Computed values

GdMoO4F (space group P21/c) | r2SCAN shifted to the HSE06 gap | photon energy hν at the 1 per micron onset of direct absorption 5.43 eV | computed absorption onset relative to the band gap 0.12 eV | photon energy hν at the 10 per micron onset of direct absorption 5.49 eV | linear absorption coefficient (direct transitions, 589 nm) 0.00 per μm | maximum theoretical PV efficiency for a 0.5-micrometer-thick absorber (direct absorption only) 0.0 %
LuAM (Lu4Al2O9) | r2SCAN shifted to the HSE06 gap | photon energy hν at the 1 per micron onset of direct absorption 5.83 eV | computed absorption onset relative to the band gap 0.05 eV | photon energy hν at the 10 per micron onset of direct absorption 6.93 eV | linear absorption coefficient (direct transitions, 589 nm) 0.00 per μm | maximum theoretical PV efficiency for a 0.5-micrometer-thick absorber (direct absorption only) 0.0 %
CsRbK2Sb2O5 (space group Cm) | r2SCAN shifted to the HSE06 gap | photon energy hν at the 1 per micron onset of direct absorption 4.00 eV | computed absorption onset relative to the band gap 0.05 eV | photon energy hν at the 10 per micron onset of direct absorption 4.23 eV | linear absorption coefficient (direct transitions, 589 nm) 0.00 per μm | maximum theoretical PV efficiency for a 0.5-micrometer-thick absorber (direct absorption only) 0.0 %
C9H21ClF3N3Si (space group R3c) | r2SCAN+rVV10 shifted to the HSE06 gap | photon energy hν at the 1 per micron onset of direct absorption 6.73 eV | computed absorption onset relative to the band gap 0.04 eV | photon energy hν at the 10 per micron onset of direct absorption 6.87 eV | linear absorption coefficient (direct transitions, 589 nm) 0.00 per μm | maximum theoretical PV efficiency for a 0.5-micrometer-thick absorber (direct absorption only) 0.0 %
Li6NI3 (space group I4/m) | r2SCAN shifted to the HSE06 gap | photon energy hν at the 1 per micron onset of direct absorption 3.77 eV | computed absorption onset relative to the band gap 0.18 eV | photon energy hν at the 10 per micron onset of direct absorption 4.27 eV | linear absorption coefficient (direct transitions, 589 nm) 0.00 per μm | maximum theoretical PV efficiency for a 0.5-micrometer-thick absorber (direct absorption only) 0.3 %
scheelite-type NaLaMo2O8 (space group I-4) | r2SCAN shifted to the HSE06 gap | photon energy hν at the 1 per micron onset of direct absorption 5.07 eV | computed absorption onset relative to the band gap 0.08 eV | photon energy hν at the 10 per micron onset of direct absorption 5.35 eV | linear absorption coefficient (direct transitions, 589 nm) 0.00 per μm | maximum theoretical PV efficiency for a 0.5-micrometer-thick absorber (direct absorption only) 0.0 %
BaIn2CrF8 (space group P-1) | r2SCAN+U shifted to the HSE06 gap | photon energy hν at the 1 per micron onset of direct absorption 4.35 eV | computed absorption onset relative to the band gap 0.68 eV | photon energy hν at the 10 per micron onset of direct absorption 4.97 eV | linear absorption coefficient (direct transitions, 589 nm) 0.00 per μm | maximum theoretical PV efficiency for a 0.5-micrometer-thick absorber (direct absorption only) 0.1 %
RaCa2Y6O12 (space group P-6) | r2SCAN shifted to the HSE06 gap | photon energy hν at the 1 per micron onset of direct absorption 5.25 eV | computed absorption onset relative to the band gap 0.58 eV | photon energy hν at the 10 per micron onset of direct absorption 6.29 eV | linear absorption coefficient (direct transitions, 589 nm) 0.00 per μm | maximum theoretical PV efficiency for a 0.5-micrometer-thick absorber (direct absorption only) 0.0 %
Ca2SnO4 (space group P42/ncm) | r2SCAN shifted to the HSE06 gap | photon energy hν at the 1 per micron onset of direct absorption 4.91 eV | computed absorption onset relative to the band gap 0.14 eV | photon energy hν at the 10 per micron onset of direct absorption 5.76 eV | linear absorption coefficient (direct transitions, 589 nm) 0.00 per μm | maximum theoretical PV efficiency for a 0.5-micrometer-thick absorber (direct absorption only) 0.0 %
CoTi4(PO4)6 (space group R-3) | r2SCAN+U shifted to the HSE06 gap | photon energy hν at the 1 per micron onset of direct absorption 4.52 eV | computed absorption onset relative to the band gap 0.19 eV | photon energy hν at the 10 per micron onset of direct absorption 4.71 eV | linear absorption coefficient (direct transitions, 589 nm) 0.00 per μm | maximum theoretical PV efficiency for a 0.5-micrometer-thick absorber (direct absorption only) 0.0 %
Bi6ZrO8(PO4)2 (space group C2) | r2SCAN shifted to the HSE06 gap | photon energy hν at the 1 per micron onset of direct absorption 4.19 eV | computed absorption onset relative to the band gap 0.11 eV | photon energy hν at the 10 per micron onset of direct absorption 5.17 eV | linear absorption coefficient (direct transitions, 589 nm) 0.00 per μm | maximum theoretical PV efficiency for a 0.5-micrometer-thick absorber (direct absorption only) 0.0 %
Cs3Tl3CdBr8 (space group R-3m) | r2SCAN+rVV10 shifted to the HSE06 gap | photon energy hν at the 1 per micron onset of direct absorption 4.39 eV | computed absorption onset relative to the band gap 0.35 eV | photon energy hν at the 10 per micron onset of direct absorption 4.67 eV | linear absorption coefficient (direct transitions, 589 nm) 0.00 per μm | maximum theoretical PV efficiency for a 0.5-micrometer-thick absorber (direct absorption only) 0.0 %
K3TmSc2O6 (space group C2/m) | r2SCAN shifted to the HSE06 gap (remark: 4f levels left out) | photon energy hν at the 1 per micron onset of direct absorption 5.86 eV | computed absorption onset relative to the band gap 0.41 eV | photon energy hν at the 10 per micron onset of direct absorption 6.00 eV | linear absorption coefficient (direct transitions, 589 nm) 0.00 per μm | maximum theoretical PV efficiency for a 0.5-micrometer-thick absorber (direct absorption only) 0.0 %
K2PdCl2F4 (space group I4/mmm) | r2SCAN shifted to the HSE06 gap | photon energy hν at the 1 per micron onset of direct absorption 3.50 eV | computed absorption onset relative to the band gap 0.63 eV | photon energy hν at the 10 per micron onset of direct absorption 3.94 eV | linear absorption coefficient (direct transitions, 589 nm) 0.00 per μm | maximum theoretical PV efficiency for a 0.5-micrometer-thick absorber (direct absorption only) 1.5 %
Ba2GeSe2S2 (space group P21/m) | r2SCAN+rVV10 shifted to the HSE06 gap | photon energy hν at the 1 per micron onset of direct absorption 3.13 eV | computed absorption onset relative to the band gap 0.25 eV | photon energy hν at the 10 per micron onset of direct absorption 3.75 eV | linear absorption coefficient (direct transitions, 589 nm) 0.00 per μm | maximum theoretical PV efficiency for a 0.5-micrometer-thick absorber (direct absorption only) 4.2 %
AgBiF4 (space group P4/mmm) | r2SCAN shifted to the HSE06 gap | photon energy hν at the 1 per micron onset of direct absorption 5.41 eV | computed absorption onset relative to the band gap 1.60 eV | photon energy hν at the 10 per micron onset of direct absorption 5.94 eV | linear absorption coefficient (direct transitions, 589 nm) 0.00 per μm | maximum theoretical PV efficiency for a 0.5-micrometer-thick absorber (direct absorption only) 0.0 %
C12H12BrP (space group C2/m) | r2SCAN+rVV10 shifted to the HSE06 gap | photon energy hν at the 1 per micron onset of direct absorption 4.01 eV | computed absorption onset relative to the band gap 0.03 eV | photon energy hν at the 10 per micron onset of direct absorption 4.44 eV | linear absorption coefficient (direct transitions, 589 nm) 0.00 per μm | maximum theoretical PV efficiency for a 0.5-micrometer-thick absorber (direct absorption only) 0.0 %
BaMgZn2Br8 (space group P-3) | r2SCAN+rVV10 shifted to the HSE06 gap | photon energy hν at the 1 per micron onset of direct absorption 4.91 eV | computed absorption onset relative to the band gap 0.05 eV | photon energy hν at the 10 per micron onset of direct absorption 5.61 eV | linear absorption coefficient (direct transitions, 589 nm) 0.00 per μm | maximum theoretical PV efficiency for a 0.5-micrometer-thick absorber (direct absorption only) 0.0 %
CsZn2HP2O8 (space group Cmce) | r2SCAN shifted to the HSE06 gap | photon energy hν at the 1 per micron onset of direct absorption 6.93 eV | computed absorption onset relative to the band gap 0.89 eV | photon energy hν at the 10 per micron onset of direct absorption 7.42 eV | linear absorption coefficient (direct transitions, 589 nm) 0.00 per μm | maximum theoretical PV efficiency for a 0.5-micrometer-thick absorber (direct absorption only) 0.0 %
Pb5(AsO4)3Cl (space group P63/m) | r2SCAN shifted to the HSE06 gap + spin-orbit coupling | photon energy hν at the 1 per micron onset of direct absorption 4.29 eV | computed absorption onset relative to the band gap 0.31 eV | photon energy hν at the 10 per micron onset of direct absorption 4.57 eV | linear absorption coefficient (direct transitions, 589 nm) 0.00 per μm | maximum theoretical PV efficiency for a 0.5-micrometer-thick absorber (direct absorption only) 0.0 %
CsNpO2(CO3) (space group P63/mmc) | r2SCAN shifted to the HSE06 gap | photon energy hν at the 1 per micron onset of direct absorption 4.85 eV | computed absorption onset relative to the band gap 0.80 eV | photon energy hν at the 10 per micron onset of direct absorption 7.62 eV | linear absorption coefficient (direct transitions, 589 nm) 0.00 per μm | maximum theoretical PV efficiency for a 0.5-micrometer-thick absorber (direct absorption only) 0.0 %
Li3Mg(CO3)(PO4) (space group P21) | r2SCAN shifted to the HSE06 gap | photon energy hν at the 1 per micron onset of direct absorption 7.66 eV | computed absorption onset relative to the band gap 0.17 eV | photon energy hν at the 10 per micron onset of direct absorption 8.08 eV | linear absorption coefficient (direct transitions, 589 nm) 0.00 per μm | maximum theoretical PV efficiency for a 0.5-micrometer-thick absorber (direct absorption only) 0.0 %
CsCrO3F (space group Cc) | r2SCAN shifted to the HSE06 gap | photon energy hν at the 1 per micron onset of direct absorption 4.46 eV | computed absorption onset relative to the band gap 0.02 eV | photon energy hν at the 10 per micron onset of direct absorption 4.57 eV | linear absorption coefficient (direct transitions, 589 nm) 0.00 per μm | maximum theoretical PV efficiency for a 0.5-micrometer-thick absorber (direct absorption only) 0.0 %
C6H16Cl2N2Pd (space group Cc) | r2SCAN+rVV10 shifted to the HSE06 gap | photon energy hν at the 1 per micron onset of direct absorption 4.13 eV | computed absorption onset relative to the band gap 0.04 eV | photon energy hν at the 10 per micron onset of direct absorption 4.23 eV | linear absorption coefficient (direct transitions, 589 nm) 0.00 per μm | maximum theoretical PV efficiency for a 0.5-micrometer-thick absorber (direct absorption only) 0.0 %
C5H3NO3S (space group Pna21) | r2SCAN+rVV10 shifted to the HSE06 gap | photon energy hν at the 1 per micron onset of direct absorption 3.23 eV | computed absorption onset relative to the band gap 0.08 eV | photon energy hν at the 10 per micron onset of direct absorption 3.68 eV | linear absorption coefficient (direct transitions, 589 nm) 0.00 per μm | maximum theoretical PV efficiency for a 0.5-micrometer-thick absorber (direct absorption only) 2.3 %
Sr2V(BO3)2 (space group R-3m) | r2SCAN+U shifted to the HSE06 gap | photon energy hν at the 1 per micron onset of direct absorption 4.07 eV | computed absorption onset relative to the band gap 1.08 eV | photon energy hν at the 10 per micron onset of direct absorption 7.40 eV | linear absorption coefficient (direct transitions, 589 nm) 0.00 per μm | maximum theoretical PV efficiency for a 0.5-micrometer-thick absorber (direct absorption only) 0.1 %
CaH4C4O6 (space group C2221) | r2SCAN shifted to the HSE06 gap | photon energy hν at the 1 per micron onset of direct absorption 6.65 eV | computed absorption onset relative to the band gap 0.10 eV | photon energy hν at the 10 per micron onset of direct absorption 6.78 eV | linear absorption coefficient (direct transitions, 589 nm) 0.00 per μm | maximum theoretical PV efficiency for a 0.5-micrometer-thick absorber (direct absorption only) 0.0 %
Pr2Zr2O5Se2 (space group I4/mmm) | r2SCAN shifted to the HSE06 gap (remark: 4f levels left out) | photon energy hν at the 1 per micron onset of direct absorption 3.35 eV | computed absorption onset relative to the band gap 0.56 eV | photon energy hν at the 10 per micron onset of direct absorption 4.46 eV | linear absorption coefficient (direct transitions, 589 nm) 0.00 per μm | maximum theoretical PV efficiency for a 0.5-micrometer-thick absorber (direct absorption only) 4.6 %
CaAcAlS4 (space group P21/m) | r2SCAN shifted to the HSE06 gap | photon energy hν at the 1 per micron onset of direct absorption 3.98 eV | computed absorption onset relative to the band gap 1.21 eV | photon energy hν at the 10 per micron onset of direct absorption 4.47 eV | linear absorption coefficient (direct transitions, 589 nm) 0.00 per μm | maximum theoretical PV efficiency for a 0.5-micrometer-thick absorber (direct absorption only) 0.4 %
CaAcReO6 (space group P312) | r2SCAN shifted to the HSE06 gap | photon energy hν at the 1 per micron onset of direct absorption 3.64 eV | computed absorption onset relative to the band gap 0.25 eV | photon energy hν at the 10 per micron onset of direct absorption 3.89 eV | linear absorption coefficient (direct transitions, 589 nm) 0.00 per μm | maximum theoretical PV efficiency for a 0.5-micrometer-thick absorber (direct absorption only) 0.8 %
SrAtF (space group P4/nmm) | r2SCAN shifted to the HSE06 gap + spin-orbit coupling | photon energy hν at the 1 per micron onset of direct absorption 3.45 eV | computed absorption onset relative to the band gap 0.10 eV | photon energy hν at the 10 per micron onset of direct absorption 4.30 eV | linear absorption coefficient (direct transitions, 589 nm) 0.00 per μm | maximum theoretical PV efficiency for a 0.5-micrometer-thick absorber (direct absorption only) 1.5 %
Ba4ZrTi3O12 (space group I4mm) | r2SCAN shifted to the HSE06 gap | photon energy hν at the 1 per micron onset of direct absorption 3.90 eV | computed absorption onset relative to the band gap 0.36 eV | photon energy hν at the 10 per micron onset of direct absorption 4.32 eV | linear absorption coefficient (direct transitions, 589 nm) 0.00 per μm | maximum theoretical PV efficiency for a 0.5-micrometer-thick absorber (direct absorption only) 0.1 %